Computed values

With r2SCAN meta-GGA, we obtain for Rb5VO4F2 (Amm2) an E above hull of 38 meV/atom, a cohesion energy of 4.28 eV atom⁻¹ and a volumetric mass density of 3.73 g/cm³. Calculations on a neutral vacancy on the Fe sublattice in Ti2FeCo3GaGe (P3m1) (Fe-rich growth conditions) with r2SCAN meta-GGA yield a ΔEf of 0.64 eV. Calculations on Y13Co2 (P-1) with r2SCAN meta-GGA yield a net magnetic moment μ of 0.00 μB per atom. With r2SCAN meta-GGA, we obtain for Ca2Pt2Zn (C2/c) a calculated energy gap of 0.00 eV. Calculations on CsMnF4 (P4/n) with r2SCAN+U and HSE06 yield a static k value of 7.1. Calculations on a defect pair of a Mg-for-Ti substitution and a Mg-for-Ti substitution in anatase TiO2 with r2SCAN meta-GGA (remark: the host may rearrange around Mg_Ti–Mg_Ti(-1)) yield a metastable (−2/−1) CTL above the VBM of 1.08 eV. With r2SCAN+U, we obtain for brannerite-type MnV2O6 (C2/m) an effective density of states at the valence band edge at 300 K of 4.3e+19 cm⁻³, a valence-band separation Ev1 − Ev2 within the VBM spin channel of 0.87 eV and a depth of the opposite-spin valence-band top below the VBM of 1.71 eV. Calculations on F-43m BN(110) on Fm-3m Pd(100) with r2SCAN+rVV10 (remark: this method missed its lab check) yield a total (electronic + ionic) out-of-plane dielectric constant of the film of 7.14. Calculations on Mn2TaTe6 (C2/m) with r2SCAN+rVV10 yield a worst-axis resistivity scaling figure of merit ρ0 × λ of 40.4 ×10⁻¹⁶ Ω m² and a transport spin polarization Pt of 54 %. Calculations on C6H4N2S2 (P21/c) with r2SCAN+rVV10 yield a compression modulus of 15 GPa. With r2SCAN+rVV10 shifted to the HSE06 gap, we obtain for C22H30O4S2Si2 (P-1) a calculated E_onset − Eg of 0.00 eV, an optical absorption edge at 10 μm⁻¹ (direct transitions only) of 3.25 eV and an α at 589 nm (direct transitions only) of 0.00 per μm. Calculations on BaSr2Ge3O9 (P-1) with r2SCAN meta-GGA yield a 2p-projected electron count per O site in the occupied bands of 5.1 and a centre of gravity of the occupied O 2p states with respect to the top of the valence band of -1.86 eV. With WC, we obtain for HfPdNiGa (F-43m) (remark: doubtful: it includes the strain energy of another functional's geometry) an E_form of -0.63 eV atom⁻¹. With r2SCAN+rVV10, we obtain for Ba2SrSb2 (P21/c) a shear modulus μ of 8.3 GPa, a Young's modulus of 22.4 GPa, a ν of 0.36, a volumetric mass density of 4.61 g/cm³, an incompressibility K of 26.0 GPa and a universal anisotropy index A^U of 1.7. Calculations on Na2Ga2S3Se (P3m1) (at 3 GPa) with r2SCAN+D3(BJ) yield a frequency of the lowest Γ-point optical mode (negative values denote imaginary frequencies) of -28.14 cm⁻¹. Calculations on Sc8MgIr2 (C2/m) with r2SCAN meta-GGA yield an interstitial electron count per f.u. of 0.05.